We ran r²SCAN-L on HfTa3Nb4 [P4/mmm, #123] and found that its calculated band gap is 0.00 eV.
We ran PBEsol on wurtzite CdTe and found that its min. optical phonon freq. at Γ (imag. as negative) is 26.92 1/cm.
When HfZr2NiIr2Al3 [Amm2, #38] is calculated with r²SCAN, the elastic constant C11 is 198 GPa, the elastic constant C12 is 155 GPa, the elastic constant C13 is 151 GPa, the elastic constant C22 is 257 GPa, the elastic constant C23 is 101 GPa and the elastic constant C33 is 260 GPa.
We ran r²SCAN on a Gd4C2I5(001) slab [Immm, #71] and found that its surface energy γ is 0.05 J m-2.
We ran r²SCAN on a Nb8Rh(3-1-21) slab [R-3, #148] and found that its work function φ is 3.70 eV.
We ran r²SCAN on a CaPd2Ga2(112) slab [P4/nmm, #129] and found that its work function φ is 3.96 eV.
When CaLa2PbO6 [R-3, #148] is calculated with HSE06, the calculated E_g (direct) is 4.660 eV, the G_H is 49.64 GPa, the aggregate Young's modulus Y (VRH) is 125.9 GPa, the c11 is 201.3 GPa, the c12 is 88.92 GPa and the c13 is 37.52 GPa.
We ran SevenNet-l3i5 (machine-learned potential) on NaLiZnTe2 [P3m1, #156] and found that its min. optical phonon freq. at Γ (imag. as negative) is 48.30 1/cm.
When SrTcMnP2 [I-4m2, #119] is calculated with r²SCAN, the density of states at the Fermi energy is 0.35 per eV per atom.
We ran HSE06 on antisite silicon on the antimony sublattice in chalcopyrite CdSiSb2 and found that its (0/−1) defect level above the top of the valence band is 0.01 eV and its (0/−1) defect level below the bottom of the conduction band is 0.93 eV.
When Hf2Pd5Pt [Pbam, #55] is calculated with r²SCAN, the E_f is -0.93 eV atom⁻¹.
When RbSrZnCl5 [C2/c, #15] is calculated with HSE06, the calculated band gap is 6.16 eV.